r2SCAN run on Ni7Ge2Si (I4/mmm) finished: Ni 3d orbital occupancy per atom = 8.9, band center ε_3d − E_F of occupied Ni states = -2.12 eV, Ge 4s orbital occupancy per atom = 1.5, band center ε_4s − E_F of occupied Ge states = -9.83 eV, Ge 4p orbital occupancy per atom = 3.2, band center ε_4p − E_F of occupied Ge states = -4.23 eV
r2SCAN run on Ti2RhZn (P4/mmm) finished: Ti 3d orbital occupancy per atom = 3.0, band center ε_3d − E_F of occupied Ti states = -2.08 eV, Rh 4d orbital occupancy per atom = 8.3, band center ε_4d − E_F of occupied Rh states = -3.51 eV, Zn 3d orbital occupancy per atom = 9.9, band center ε_3d − E_F of occupied Zn states = -7.50 eV
r2SCAN run on tetragonal Ti₅Al₂Sb (I4/mcm) finished: Ti 3d orbital occupancy per atom = 3.0, band center ε_3d − E_F of occupied Ti states = -1.19 eV, Al 3p orbital occupancy per atom = 2.5, band center ε_3p − E_F of occupied Al states = -2.28 eV, Sb 5s orbital occupancy per atom = 1.5, band center ε_5s − E_F of occupied Sb states = -10.49 eV
r2SCAN run on triclinic Fe₅Ni₄Cu (P1̄) finished: Fe 3d orbital occupancy per atom = 6.7, band center ε_3d − E_F of occupied Fe states = -3.09 eV, Ni 3d orbital occupancy per atom = 8.8, band center ε_3d − E_F of occupied Ni states = -2.37 eV, Cu 3d orbital occupancy per atom = 9.7, band center ε_3d − E_F of occupied Cu states = -3.40 eV
r2SCAN run on hexagonal NbVCAs (P6₃mc) finished: Nb 4d orbital occupancy per atom = 4.2, V 3d orbital occupancy per atom = 3.9, band center ε_3d − E_F of occupied V states = -2.90 eV, C 2p orbital occupancy per atom = 3.3, band center ε_2p − E_F of occupied C states = -4.61 eV, As 4s orbital occupancy per atom = 1.6
r2SCAN run on monoclinic Ca₈Cr₃N₈ (C2/m) finished: Cr 3d orbital occupancy per atom = 4.7, band center ε_3d − E_F of occupied Cr states = -3.40 eV, N 2p orbital occupancy per atom = 4.4, band center ε_2p − E_F of occupied N states = -4.03 eV
r2SCAN run on tetragonal YAg₂Ga₂ (P4/nmm) finished: Y 4d orbital occupancy per atom = 2.0, band center ε_4d − E_F of occupied Y states = -2.08 eV, Ag 4d orbital occupancy per atom = 9.7, band center ε_4d − E_F of occupied Ag states = -5.45 eV, Ga 4s orbital occupancy per atom = 1.3, band center ε_4s − E_F of occupied Ga states = -6.61 eV
r2SCAN+rVV10 run on InSBr (P21/c) finished: In 5s orbital occupancy per atom = 0.9, mean energy of the filled indium 5s states measured from the valence band edge = -5.40 eV, In 5p orbital occupancy per atom = 1.5, S 3p orbital occupancy per atom = 4.6, mean energy of the filled sulfur 3p states measured from the valence band edge = -1.64 eV, Br 4p orbital occupancy per atom = 5.3
r2SCAN run on Ta4Fe4Si7 (I4/mmm) finished: Ta 5d orbital occupancy per atom = 4.2, band center ε_5d − E_F of occupied Ta states = -3.04 eV, Fe 3d orbital occupancy per atom = 7.0, band center ε_3d − E_F of occupied Fe states = -2.61 eV, Si 3p orbital occupancy per atom = 2.9, band center ε_3p − E_F of occupied Si states = -4.66 eV
r2SCAN run on cubic CoRhCuGe (F4̄3m) finished: Ge 4s orbital occupancy per atom = 1.4, band center ε_4s − E_F of occupied Ge states = -10.13 eV, Ge 4p orbital occupancy per atom = 3.0, band center ε_4p − E_F of occupied Ge states = -4.80 eV
r2SCAN+rVV10 run on C14H12ClNO3S (P-1) finished: C 2p orbital occupancy per atom = 2.8, mean energy of the filled carbon 2p states measured from the valence band edge = -4.33 eV, H 1s orbital occupancy per atom = 0.7, mean energy of the filled hydrogen 1s states measured from the valence band edge = -5.36 eV, O 2p orbital occupancy per atom = 4.7, mean energy of the filled oxygen 2p states measured from the valence band edge = -3.45 eV
r2SCAN run on ZrTaPd14 (P4/mmm) finished: Zr 4d orbital occupancy per atom = 2.7, band center ε_4d − E_F of occupied Zr states = -3.25 eV, Ta 5d orbital occupancy per atom = 3.5, band center ε_5d − E_F of occupied Ta states = -3.40 eV, Pd 4d orbital occupancy per atom = 9.3, band center ε_4d − E_F of occupied Pd states = -2.75 eV
r2SCAN+U run on monoclinic V₃O₃(PO₄)₂ (P2₁/c) finished: V 3d orbital occupancy per atom = 2.9, mean energy of the filled vanadium 3d states measured from the valence band edge = -3.70 eV, P 3p orbital occupancy per atom = 1.0, mean energy of the filled phosphorus 3p states measured from the valence band edge = -6.47 eV, O 2p orbital occupancy per atom = 4.9, mean energy of the filled oxygen 2p states measured from the valence band edge = -4.11 eV
r2SCAN run on monoclinic Sr₄Au₅Ge₃ (Cm) finished: Au 5d orbital occupancy per atom = 9.8, band center ε_5d − E_F of occupied Au states = -4.71 eV, Ge 4s orbital occupancy per atom = 1.7, band center ε_4s − E_F of occupied Ge states = -8.45 eV, Ge 4p orbital occupancy per atom = 3.5, band center ε_4p − E_F of occupied Ge states = -2.63 eV
r2SCAN run on TiGeSi (C2/c) finished: Si 3p orbital occupancy per atom = 2.8, band center ε_3p − E_F of occupied Si states = -3.82 eV
r2SCAN run on tetragonal Sc₂TiZn₃ (P4/mmm) finished: Sc 3d orbital occupancy per atom = 2.2, band center ε_3d − E_F of occupied Sc states = -1.59 eV, Ti 3d orbital occupancy per atom = 3.2, band center ε_3d − E_F of occupied Ti states = -1.33 eV, Zn 3d orbital occupancy per atom = 9.9, band center ε_3d − E_F of occupied Zn states = -7.26 eV
r2SCAN run on Ti3V3Sn2 (Pmm2) finished: Sn 5p orbital occupancy per atom = 3.3, band center ε_5p − E_F of occupied Sn states = -3.27 eV
r2SCAN+rVV10 run on triclinic C₁₄H₁₅AlBCl₄NO₂ (P1̄) finished: N 2p orbital occupancy per atom = 2.8, mean energy of the filled nitrogen 2p states measured from the valence band edge = -7.53 eV, H 1s orbital occupancy per atom = 0.6, mean energy of the filled hydrogen 1s states measured from the valence band edge = -5.74 eV, Al 3p orbital occupancy per atom = 0.8, mean energy of the filled aluminum 3p states measured from the valence band edge = -3.53 eV
r2SCAN+rVV10 run on monoclinic K₂SrThSe₄ (P2/m) finished: K 3p orbital occupancy per atom = 6.0, mean energy of the filled potassium 3p states measured from the valence band edge = -12.93 eV, Th 6d orbital occupancy per atom = 2.3, Th 5f orbital occupancy per atom = 0.6, mean energy of the filled thorium 5f states measured from the valence band edge = -0.83 eV, Se 4p orbital occupancy per atom = 5.0
r2SCAN+U run on BaUMoO6 (C2/c) finished: Mo 4d orbital occupancy per atom = 3.7, mean energy of the filled molybdenum 4d states measured from the valence band edge = -3.76 eV, O 2p orbital occupancy per atom = 4.8, mean energy of the filled oxygen 2p states measured from the valence band edge = -3.64 eV
r2SCAN+rVV10 run on orthorhombic CsScUSe₅ (Cmcm) finished: Se 4p orbital occupancy per atom = 4.5, mean energy of the filled selenium 4p states measured from the valence band edge = -2.50 eV
r2SCAN run on Ba3Dy4O9 (R32) finished: Ba 5p orbital occupancy per atom = 5.9, mean energy of the filled barium 5p states measured from the valence band edge = -10.96 eV, Dy 5d orbital occupancy per atom = 1.3, mean energy of the filled dysprosium 5d states measured from the valence band edge = -1.88 eV, O 2p orbital occupancy per atom = 5.1, mean energy of the filled oxygen 2p states measured from the valence band edge = -1.24 eV
r2SCAN run on orthorhombic Zr₆In₅Al (Immm) finished: Zr 4d orbital occupancy per atom = 3.1, band center ε_4d − E_F of occupied Zr states = -1.59 eV, In 5s orbital occupancy per atom = 1.0, band center ε_5s − E_F of occupied In states = -6.19 eV, In 5p orbital occupancy per atom = 2.3, band center ε_5p − E_F of occupied In states = -2.78 eV
r2SCAN run on tetragonal Pd₅SbTe (P4/mmm) finished: Pd 4d orbital occupancy per atom = 9.4, band center ε_4d − E_F of occupied Pd states = -3.04 eV, Sb 5s orbital occupancy per atom = 1.6, band center ε_5s − E_F of occupied Sb states = -10.30 eV, Sb 5p orbital occupancy per atom = 3.2, band center ε_5p − E_F of occupied Sb states = -4.53 eV